First-principles data

Q: What does DFT-PBE give for CuAu-ordered InGaSb2 (P-4m2)?
A: The cell volume V is 132.2 Å³ and the number of atoms in the cell is 4.

Q: What does DFT-PBEsol give for Pb2MgS2Se (P3m1)?
A: The cell volume V (6 atoms) is 143.2 Å³.

Q: What does MACE-MPA-0 (machine-learned potential) give for Sr2Y2O2S3 (C2/m)?
A: The cell volume V is 406.3 Å³, the number of atoms in the cell is 18 and the volume per atom is 22.57 Å³.

Q: What does PET-OMAD-S+D3(BJ) (machine-learned potential) give for GeTiO4 (Cmmm)?
A: The cell volume V is 117.1 Å³ and the number of formula units Z is 2.

Q: What does r2SCANh give for K2Mg3H8 (Cmmm)?
A: The cell volume V is 318.2 Å³, the number of formula units Z is 2 and the volume per atom is 12.24 Å³.

Task: estimate the DFT-r2SCAN result for TcAl2 (I4/mmm).
Answer: cell volume V 85.74 Å³, number of formula units Z 2 and volume per atom 14.29 Å³

Q: What does r2SCAN+SOC give for TaPt (Pmma)?
A: The cell volume V (Z = 2) is 64.60 Å³ and the volume per atom is 16.15 Å³.

Q: What does r2SCANh give for Cd8Zn3PtTe12 (P1)?
A: The cell volume V is 781.0 Å³ and the number of formula units Z is 1.

Q: What does DFT-PBEsol give for SnGe (Cm) (remark: doubtful: it relaxed to a cell whose proportions differ from the given one's by over 8%)?
A: The cell volume V is 342.6 Å³, the number of formula units Z is 6 and the volume per atom is 28.55 Å³.

Q: What does DFT-r2SCAN give for Sc4InAl (P-6m2)?
A: The cell volume V is 133.0 Å³, the number of atoms in the cell is 6 and the volume per atom is 22.17 Å³.

Task: estimate the DFT-r2SCAN result for BaAu4Sn6 (P-6m2).
Answer: cell volume V (11 atoms) 274.2 Å³

Task: estimate the DFT-HSE06 result for Mg2ZnCd3S2Se4 (P1).
Answer: cell volume V (Z = 1) 309.7 Å³ and volume per atom 25.81 Å³

Task: estimate the DFT-r2SCAN result for YbAgIn2 (Cmcm).
Answer: cell volume V 376.7 Å³, number of atoms in the cell 16 and volume per atom 23.55 Å³

Task: estimate the DFT-r2SCAN result for NaPrCr2O6 (Cmmm).
Answer: cell volume V (Z = 2) 214.2 Å³ and volume per atom 10.71 Å³

Task: estimate the PET-OMat-S (machine-learned potential) result for Ti2Rh (I4/mmm).
Answer: cell volume V (Z = 2) 92.67 Å³ and volume per atom 15.45 Å³

Task: estimate the MACE-MPA-0 (machine-learned potential) result for Rb2O6IBr (Cm).
Answer: cell volume V (20 atoms) 407.1 Å³